{"compound": "V3MoSe8", "space_group": "No. 6", "method": "r2SCAN+rVV10", "V 3d projected DOS at the Fermi level (states/eV per V atom)": 0.17, "Mo 4d projected DOS at the Fermi level (states/eV per Mo atom)": 0.45, "Se 4p projected DOS at the Fermi level (states/eV per Se atom)": 0.048}
{"compound": "BaNiIn2", "space_group": "No. 63", "method": "DFT (r2SCAN)", "Ba 5d projected DOS at the Fermi level (states/eV per Ba atom)": 0.45, "Ni 3d projected DOS at the Fermi level (states/eV per Ni atom)": 0.52, "In 5s projected DOS at the Fermi level (states/eV per In atom)": 0.043, "In 5p projected DOS at the Fermi level (states/eV per In atom)": 0.46}
{"compound": "Ba2Sn2Sb3", "space_group": "No. 12", "method": "r2SCAN+rVV10", "Ba 5d projected DOS at the Fermi level (states/eV per Ba atom)": 0.14, "Sn 5s projected DOS at the Fermi level (states/eV per Sn atom)": 0.066, "Sn 5p projected DOS at the Fermi level (states/eV per Sn atom)": 0.20, "Sb 5s projected DOS at the Fermi level (states/eV per Sb atom)": 0.020, "Sb 5p projected DOS at the Fermi level (states/eV per Sb atom)": 0.17}
{"compound": "Ti4Au2Ga5", "space_group": "P2/m", "method": "DFT (r2SCAN)", "Ti 3d projected DOS at the Fermi level (states/eV per Ti atom)": 0.87, "Au 5d projected DOS at the Fermi level (states/eV per Au atom)": 0.10, "Ga 4s projected DOS at the Fermi level (states/eV per Ga atom)": 0.016, "Ga 4p projected DOS at the Fermi level (states/eV per Ga atom)": 0.13}
{"compound": "ordered Zr0.5Ti0.5", "space_group": "No. 38", "method": "DFT (r2SCAN)", "Zr 4d projected DOS at the Fermi level (states/eV per Zr atom)": 0.70, "Ti 3d projected DOS at the Fermi level (states/eV per Ti atom)": 0.77}
{"compound": "YMgPd2Ga2", "space_group": "No. 164", "method": "DFT (r2SCAN)", "Y 4d projected DOS at the Fermi level (states/eV per Y atom)": 0.76, "Pd 4d projected DOS at the Fermi level (states/eV per Pd atom)": 0.21, "Ga 4s projected DOS at the Fermi level (states/eV per Ga atom)": 0.036, "Ga 4p projected DOS at the Fermi level (states/eV per Ga atom)": 0.61}
{"compound": "YNbC2", "space_group": "Pnma", "method": "DFT (r2SCAN)", "Y 4d projected DOS at the Fermi level (states/eV per Y atom)": 0.27, "Nb 4d projected DOS at the Fermi level (states/eV per Nb atom)": 0.38, "C 2p projected DOS at the Fermi level (states/eV per C atom)": 0.18}
{"compound": "Zr2GaBi3", "space_group": "P-4m2", "method": "DFT (r2SCAN)", "Zr 4d projected DOS at the Fermi level (states/eV per Zr atom)": 0.61, "Ga 4s projected DOS at the Fermi level (states/eV per Ga atom)": 0.060, "Ga 4p projected DOS at the Fermi level (states/eV per Ga atom)": 0.27, "Bi 6s projected DOS at the Fermi level (states/eV per Bi atom)": 0.018, "Bi 6p projected DOS at the Fermi level (states/eV per Bi atom)": 0.23}
{"compound": "Y6ScTe8", "space_group": "No. 225", "method": "r2SCAN+rVV10", "Y 4d projected DOS at the Fermi level (states/eV per Y atom)": 0.70, "Sc 3d projected DOS at the Fermi level (states/eV per Sc atom)": 1.73, "Te 5s projected DOS at the Fermi level (states/eV per Te atom)": 0.004, "Te 5p projected DOS at the Fermi level (states/eV per Te atom)": 0.066}
{"compound": "TiCr", "space_group": "No. 194", "method": "DFT (r2SCAN)", "Ti 3d projected DOS at the Fermi level (states/eV per Ti atom)": 0.46, "Cr 3d projected DOS at the Fermi level (states/eV per Cr atom)": 0.23}
{"compound": "HfZr2Ni2Pd2As4", "space_group": "No. 6", "method": "DFT (r2SCAN)", "Hf 5d projected DOS at the Fermi level (states/eV per Hf atom)": 0.20, "Zr 4d projected DOS at the Fermi level (states/eV per Zr atom)": 0.19, "Ni 3d projected DOS at the Fermi level (states/eV per Ni atom)": 0.13, "Pd 4d projected DOS at the Fermi level (states/eV per Pd atom)": 0.069, "As 4s projected DOS at the Fermi level (states/eV per As atom)": 0.004, "As 4p projected DOS at the Fermi level (states/eV per As atom)": 0.061}
{"compound": "Ca2Pd3PtAs4", "space_group": "No. 115", "method": "DFT (r2SCAN)", "Ca 3d projected DOS at the Fermi level (states/eV per Ca atom)": 0.27, "Pd 4d projected DOS at the Fermi level (states/eV per Pd atom)": 0.28, "Pt 5d projected DOS at the Fermi level (states/eV per Pt atom)": 0.49, "As 4s projected DOS at the Fermi level (states/eV per As atom)": 0.047, "As 4p projected DOS at the Fermi level (states/eV per As atom)": 0.43}